First-principles data

Within DFT (r2SCAN), Fe3GeC (space group Cmcm) is found to have a field gradient Vzz (Ge) of 8.38 ×10²¹ V/m², a field gradient's asymmetry (Ge) of 0.77, a quadrupole coupling size (Ge) of 39.7 MHz, a highest NQR line (Ge) of 6.29 MHz, a field gradient Vzz (C) of -0.72 ×10²¹ V/m² and a field gradient's asymmetry (C) of 0.45.
TlMn2InBr8 (space group C2/m, #12) was studied in r2SCAN+U+rVV10, where its field gradient Vzz (In) equals -3.37 ×10²¹ V/m², its field gradient's asymmetry (In) equals 0.11, its quadrupole coupling size (In) equals 62.9 MHz and its highest NQR line (In) equals 10.5 MHz.
Ba3TiTa4O15 (space group Pc, #7) was studied in DFT (r2SCAN), where its field gradient Vzz (Ti) equals 3.99 ×10²¹ V/m², its field gradient's asymmetry (Ti) equals 0.24, its quadrupole coupling size (Ti) equals 23.8 MHz and its highest NQR line (Ti) equals 5.07 MHz.
MgZnS2 (space group P-4m2) was studied in DFT (r2SCAN), where its field gradient Vzz (Mg) equals -0.35 ×10²¹ V/m², its field gradient's asymmetry (Mg) equals 0.00, its quadrupole coupling size (Mg) equals 1.66 MHz, its highest NQR line (Mg) equals 0.499 MHz, its field gradient Vzz (Zn) equals 0.82 ×10²¹ V/m² and its field gradient's asymmetry (Zn) equals 0.00.
Within DFT (r2SCAN), Sr3ZnAl3Ge2 (space group P-62m, #189) is found to have a field gradient Vzz (Sr) of 3.53 ×10²¹ V/m², a field gradient's asymmetry (Sr) of 0.11, a quadrupole coupling size (Sr) of 26.0 MHz, a highest NQR line (Sr) of 4.34 MHz, a field gradient Vzz (Zn) of 0.20 ×10²¹ V/m² and a field gradient's asymmetry (Zn) of 0.00.
Within DFT (r2SCAN), Lu2Mo3Si4 (space group Pnma) is found to have a field gradient Vzz (Lu) of -6.38 ×10²¹ V/m², a field gradient's asymmetry (Lu) of 0.98, a quadrupole coupling size (Lu) of 538 MHz and a highest NQR line (Lu) of 103 MHz.
Within DFT (r2SCAN), La2NiPd3Al4 (space group P-4m2) is found to have a field gradient Vzz (La) of 3.68 ×10²¹ V/m², a field gradient's asymmetry (La) of 0.66, a quadrupole coupling size (La) of 18.3 MHz, a highest NQR line (La) of 3.75 MHz, a field gradient Vzz (Ni) of 1.65 ×10²¹ V/m² and a field gradient's asymmetry (Ni) of 0.00.
VSe2 (space group C2/m) was studied in r2SCAN+rVV10, where its field gradient Vzz (V) equals -2.40 ×10²¹ V/m², its field gradient's asymmetry (V) equals 0.51, its quadrupole coupling size (V) equals 3.02 MHz, its highest NQR line (V) equals 0.629 MHz, its field gradient Vzz (Se) equals -9.33 ×10²¹ V/m² and its field gradient's asymmetry (Se) equals 0.17.
EuAgAs (space group P63/mmc, #194) was studied in DFT (r2SCAN), where its field gradient Vzz (Eu) equals 0.46 ×10²¹ V/m², its field gradient's asymmetry (Eu) equals 0.00, its quadrupole coupling size (Eu) equals 10.1 MHz, its highest NQR line (Eu) equals 3.03 MHz, its field gradient Vzz (Ag) equals 17.0 ×10²¹ V/m² and its field gradient's asymmetry (Ag) equals 0.00.
HfPd5 (space group Cmmm) was studied in DFT (r2SCAN), where its field gradient Vzz (Hf) equals 3.28 ×10²¹ V/m², its field gradient's asymmetry (Hf) equals 0.59, its quadrupole coupling size (Hf) equals 267 MHz and its highest NQR line (Hf) equals 55.1 MHz.
Within r2SCAN+rVV10, Hg2CdGeF6 (space group C2/m) is found to have a field gradient Vzz (Cd) of -8.49 ×10²¹ V/m², a field gradient's asymmetry (Cd) of 0.11, a field gradient Vzz (Ge) of -6.25 ×10²¹ V/m², a field gradient's asymmetry (Ge) of 0.04, a quadrupole coupling size (Ge) of 29.6 MHz and a highest NQR line (Ge) of 4.93 MHz.
Within DFT (r2SCAN), Zr2IrPd (space group Amm2) is found to have a field gradient Vzz (Pd) of 8.46 ×10²¹ V/m², a field gradient's asymmetry (Pd) of 0.26, a quadrupole coupling size (Pd) of 135 MHz and a highest NQR line (Pd) of 40.0 MHz.
Within DFT (r2SCAN), HfCoRu2B (space group P4/mmm, #123) is found to have a field gradient Vzz (B) of 0.07 ×10²¹ V/m², a field gradient's asymmetry (B) of 0.00, a quadrupole coupling size (B) of 0.072 MHz and a highest NQR line (B) of 0.036 MHz.
Pd8PtCu2 (space group C2/m, #12) was studied in DFT (r2SCAN), where its field gradient Vzz (Cu) equals 0.44 ×10²¹ V/m², its field gradient's asymmetry (Cu) equals 0.00, its quadrupole coupling size (Cu) equals 2.32 MHz and its highest NQR line (Cu) equals 1.16 MHz.
CaAg10Al2 (space group Fmmm, #69) was studied in DFT (r2SCAN), where its field gradient Vzz (Ca) equals -0.30 ×10²¹ V/m², its field gradient's asymmetry (Ca) equals 0.89, its quadrupole coupling size (Ca) equals 0.296 MHz, its highest NQR line (Ca) equals 0.058 MHz, its field gradient Vzz (Al) equals -0.85 ×10²¹ V/m² and its field gradient's asymmetry (Al) equals 0.25.
Nb4FeGa (space group P4/mcc, #124) was studied in DFT (r2SCAN), where its field gradient Vzz (Ga) equals 5.11 ×10²¹ V/m², its field gradient's asymmetry (Ga) equals 0.00, its quadrupole coupling size (Ga) equals 21.1 MHz and its highest NQR line (Ga) equals 10.6 MHz.
Tl2CrPu3O12 (space group C2/m, #12) was studied in r2SCAN+U, where its field gradient Vzz (Tl) equals -7.17 ×10²¹ V/m², its field gradient's asymmetry (Tl) equals 0.28, its field gradient Vzz (Cr) equals 4.81 ×10²¹ V/m², its field gradient's asymmetry (Cr) equals 0.02, its quadrupole coupling size (Cr) equals 17.5 MHz and its highest NQR line (Cr) equals 8.73 MHz.
Within DFT (r2SCAN), Y2Ni3CuGe4 (space group P-4m2, #115) is found to have a field gradient Vzz (Y) of 2.54 ×10²¹ V/m², a field gradient's asymmetry (Y) of 0.28, a field gradient Vzz (Cu) of 0.26 ×10²¹ V/m², a field gradient's asymmetry (Cu) of 0.00, a quadrupole coupling size (Cu) of 1.37 MHz and a highest NQR line (Cu) of 0.683 MHz.
Within r2SCAN+U+rVV10, CsCu2TcI8 (space group C2/m) is found to have a field gradient Vzz (Cs) of 6.05 ×10²¹ V/m², a field gradient's asymmetry (Cs) of 0.42, a quadrupole coupling size (Cs) of 0.502 MHz, a highest NQR line (Cs) of 0.106 MHz, a field gradient Vzz (Cu) of -1.33 ×10²¹ V/m² and a field gradient's asymmetry (Cu) of 0.18.
Within r2SCAN+rVV10, AgCuZnSiTe4 (space group I-4, #82) is found to have a field gradient Vzz (Te) of 41.4 ×10²¹ V/m² and a field gradient's asymmetry (Te) of 0.51.
K2NaInP2 (space group Ibam, #72) was studied in r2SCAN+rVV10, where its field gradient Vzz (P) equals -5.99 ×10²¹ V/m² and its field gradient's asymmetry (P) equals 0.04.
Within r2SCAN+rVV10, C14H13CuN2O6P (space group P-1) is found to have a field gradient Vzz (Cu) of -13.5 ×10²¹ V/m², a field gradient's asymmetry (Cu) of 0.44, a quadrupole coupling size (Cu) of 71.8 MHz, a highest NQR line (Cu) of 37.0 MHz, a field gradient Vzz (P) of 1.78 ×10²¹ V/m² and a field gradient's asymmetry (P) of 0.65.
Na2LiAs2 (space group C2/m, #12) was studied in DFT (r2SCAN), where its field gradient Vzz (Li) equals -0.06 ×10²¹ V/m², its field gradient's asymmetry (Li) equals 0.14, its quadrupole coupling size (Li) equals 0.060 MHz and its highest NQR line (Li) equals 0.030 MHz.
Y3Sc3IrTe2 (space group P-62m) was studied in DFT (r2SCAN), where its field gradient Vzz (Te) equals -9.69 ×10²¹ V/m² and its field gradient's asymmetry (Te) equals 0.00.